formula & space group & functional & result \\
\hline
RbAgBaI4 & P2_1/m & r2SCAN+rVV10 & 5p-projected electron count per I site in the occupied bands 5.7; barycentre of the filled part of the I 5p band referenced to the valence band edge Ev -1.70 eV \\
Er3Ni6Ga2 & Im-3m & r²SCAN & 5d-projected electron count per Er site in the occupied bands 2.3; occupied Er 5d band centre relative to EF -2.53 eV; 3d-projected electron count per Ni site in the occupied bands 8.9; occupied Ni 3d band centre relative to EF -2.03 eV; 4s-projected electron count per Ga site in the occupied bands 1.2; occupied Ga 4s band centre relative to EF -7.40 eV \\
ScRuRhAl & F-43m & r²SCAN & 3p-projected electron count per Al site in the occupied bands 2.1; occupied Al 3p band centre relative to EF -3.09 eV \\
Zr3IrGa3 & Cmcm & r²SCAN & 4p-projected electron count per Ga site in the occupied bands 2.4; occupied Ga 4p band centre relative to EF -2.90 eV \\
HfMnSb2 & P-3m1 & r²SCAN & 5p-projected electron count per Sb site in the occupied bands 3.8; occupied Sb 5p band centre relative to EF -3.12 eV \\
Y2CoRuGa & Imm2 & r²SCAN & 4s-projected electron count per Ga site in the occupied bands 1.2; occupied Ga 4s band centre relative to EF -6.92 eV; 4p-projected electron count per Ga site in the occupied bands 2.4; occupied Ga 4p band centre relative to EF -2.68 eV \\
YAu8In2 & C2/m & r²SCAN & 5p-projected electron count per In site in the occupied bands 2.4; occupied In 5p band centre relative to EF -4.37 eV \\
La2AgAl2 & C2/m & r²SCAN & 3p-projected electron count per Al site in the occupied bands 2.2; occupied Al 3p band centre relative to EF -2.12 eV \\
WCoIr2 & Amm2 & r²SCAN & 5d-projected electron count per W site in the occupied bands 4.9; occupied W 5d band centre relative to EF -3.79 eV; 3d-projected electron count per Co site in the occupied bands 7.7; occupied Co 3d band centre relative to EF -2.53 eV; 5d-projected electron count per Ir site in the occupied bands 7.9; occupied Ir 5d band centre relative to EF -4.06 eV \\
Gd2(CO3)3 & I2_13 & r²SCAN & 5d-projected electron count per Gd site in the occupied bands 1.1; barycentre of the filled part of the Gd 5d band referenced to the valence band edge Ev -3.04 eV; 4f-projected electron count per Gd site in the occupied bands 7.1; barycentre of the filled part of the Gd 4f band referenced to the valence band edge Ev -2.27 eV; 2p-projected electron count per C site in the occupied bands 1.4; barycentre of the filled part of the C 2p band referenced to the valence band edge Ev -5.29 eV \\
AgCuSnF6 & P-31c & r²SCAN & 4d-projected electron count per Ag site in the occupied bands 10; occupied Ag 4d band centre relative to EF -2.87 eV; occupied Cu 3d band centre relative to EF -0.46 eV; 5s-projected electron count per Sn site in the occupied bands 0.6; occupied Sn 5s band centre relative to EF -10.26 eV \\
AgRuTeO6 & P-31c & r²SCAN & 5p-projected electron count per Te site in the occupied bands 1.2; barycentre of the filled part of the Te 5p band referenced to the valence band edge Ev -6.67 eV; 2p-projected electron count per O site in the occupied bands 4.9; barycentre of the filled part of the O 2p band referenced to the valence band edge Ev -4.02 eV \\
Sc5TaIr6 & Immm & r²SCAN & 3d-projected electron count per Sc site in the occupied bands 1.9; occupied Sc 3d band centre relative to EF -3.17 eV; 5d-projected electron count per Ta site in the occupied bands 3.8; occupied Ta 5d band centre relative to EF -4.05 eV; 5d-projected electron count per Ir site in the occupied bands 8.0; occupied Ir 5d band centre relative to EF -3.39 eV \\
Au3ZnGa & P2_1/m & r²SCAN & 4p-projected electron count per Ga site in the occupied bands 2.4; occupied Ga 4p band centre relative to EF -4.11 eV \\
KBC3F5 & P21/c & r²SCAN & 2p-projected electron count per F site in the occupied bands 5.4; barycentre of the filled part of the F 2p band referenced to the valence band edge Ev -5.01 eV \\
BaIrSb2 & R-3m & r2SCAN+rVV10 & 5p-projected electron count per Ba site in the occupied bands 6.0; occupied Ba 5p band centre relative to EF -13.89 eV; 5d-projected electron count per Ir site in the occupied bands 8.3; occupied Ir 5d band centre relative to EF -2.57 eV; 5s-projected electron count per Sb site in the occupied bands 1.7; occupied Sb 5s band centre relative to EF -9.67 eV \\